Calculated properties

When zircon-type ScPO$_{4}$ (I4$_{1}$/amd, #141) is calculated with DFT-LDA, the unit cell volume (Z = 4) is 243.7 Å³. When KTaWO$_{6}$ (R3m, #160) is calculated with r2SCAN meta-GGA, the unit-cell volume (hexagonal axes) is 359.4 Å³ and the number of formula units Z is 3. When BaNdGaO$_{4}$ (P2$_{1}$2$_{1}$2$_{1}$, #19) is calculated with r2SCAN meta-GGA, the cell volume V (28 atoms) is 414.4 Å³. When Ag$_{3}$AsSe$_{3}$ (R3c, #161) is calculated with PET-OMat-S+D3(BJ) (machine-learned potential), the cell volume (hexagonal axes, 42 atoms) is 929.8 Å³ and the volume per atom is 22.14 Å³. We ran mBEEF on Ti$_{3}$Pt$_{3}$Ge$_{2}$C (I-4m2, #119) and found that its unit-cell volume is 290.9 Å³ and its number of formula units Z is 2. When Ba$_{2}$Fe$_{2}$OSe$_{2}$H$_{2}$ (I4/mmm, #139) is calculated with r2SCAN meta-GGA, the unit cell volume (Z = 2) is 341.2 Å³ and the volume per atom is 18.95 Å³. We ran AM05 on kyawthuite (BiSbO$_{4}$) (C2/c, #15) and found that its cell volume V is 319.0 Å³ and its number of formula units Z is 4. When K2Ag2US4 (C2/m) is calculated with r2SCAN meta-GGA, the volume of the conventional unit cell is 436.3 Å³, the number of formula units Z is 2 and the volume per atom is 24.24 Å³. When Hf$_{2}$AuAs$_{4}$ (P-4m2, #115) is calculated with DFT (PBEsol), the conventional cell volume is 131.7 Å³, the number of formula units Z is 1 and the volume per atom is 18.81 Å³. When Ba$_{2}$N$_{2}$Cl (C2/c, #15) is calculated with DFT (PBEsol), the volume of the conventional unit cell (20 atoms) is 452.5 Å³. When Si$_{4}$GePt$_{3}$ (R3, #146) is calculated with DFT (PBEsol), the unit cell volume (hexagonal axes, 24 atoms) is 398.1 Å³. When TaNbS$_{5}$ (Amm2, #38) is calculated with DFT (PBEsol), the cell volume V (Z = 2) is 333.5 Å³.